First-principles data

## GeSSe in P21/m, #11
PBE+D3(BJ) results
unit cell volume (Z = 2): 124.8 Å³

## sodium iridium boride NaIr2B2 in I4/mmm, #139
r2SCAN results
unit cell volume: 156.2 Å³
number of formula units Z: 2

## La3ZnO in Imma
r²SCAN+rVV10 results
unit cell volume: 497.0 Å³
number of atoms in the cell: 20
volume per atom: 24.85 Å³

## hafnium titanium niobium nitride Hf2TiNb2N5 in I4mm, #107
PET-OMAD-S (machine-learned potential) results
unit cell volume: 213.8 Å³
number of atoms in the cell: 20

## Nb5Pd4As4 in I4/m
PBEsol results
unit cell volume (Z = 2): 410.8 Å³
volume per atom: 15.80 Å³

## SrAu5Zn in I-4m2
r2SCAN results
unit cell volume: 275.6 Å³
number of formula units Z: 2
volume per atom: 19.68 Å³

## In3Al2BP3Sb3 in P31m, #157
PET-OMat-S (machine-learned potential) results
unit cell volume (Z = 1): 312.7 Å³
volume per atom: 26.05 Å³

## Ca4N2Se in Cmcm
r2SCAN results
unit cell volume: 552.0 Å³
number of atoms in the cell: 28

## MgPt2 intermetallic in Fd-3m, #227
LDA results
unit cell volume: 399.8 Å³
number of atoms in the cell: 24
volume per atom: 16.66 Å³

## niobium molybdenum selenide NbMoSe4 in Cm, #8
rev-vdW-DF2 results
unit cell volume (Z = 2): 251.7 Å³

## TiNbIn intermetallic in P63/mmc, #194
r2SCAN results
unit cell volume: 110.6 Å³
number of atoms in the cell: 6
volume per atom: 18.44 Å³

## Sc4Cd3Zn intermetallic in P4/mmm, #123
r2SCAN results
unit cell volume: 168.0 Å³
number of formula units Z: 1
volume per atom: 21.00 Å³